DFT results

## AgNTe₂ [Cmmm]
r2SCAN+rVV10 results
ε2 at 3 eV excluding the intraband (Drude) term: 2.1
ε2 at 5 eV excluding the intraband (Drude) term: 3.9

## Y2NiSn4 [Amm2]
r2SCAN results
ε2 at 0.5 eV excluding the intraband (Drude) term: 53
ε2 at 0.75 eV excluding the intraband (Drude) term: 33
ε2 at 1 eV excluding the intraband (Drude) term: 25
ε2 at 1.25 eV excluding the intraband (Drude) term: 21
ε2 at 1.5 eV excluding the intraband (Drude) term: 23
ε2 at 2 eV excluding the intraband (Drude) term: 23

## SrPd₃B [Pm3̄m]
r2SCAN results
ε2 at 3 eV excluding the intraband (Drude) term: 5.9
ε2 at 5 eV excluding the intraband (Drude) term: 3.7

## Ag₆Au₅Sb [Immm]
r2SCAN results
ε2 at 3 eV excluding the intraband (Drude) term: 6.0
ε2 at 5 eV excluding the intraband (Drude) term: 4.2